Computed values

Calculations on HfSnPtSe6 in Cm with HSE06+D3 yield a mean spacing of the layers of 6.235 Å.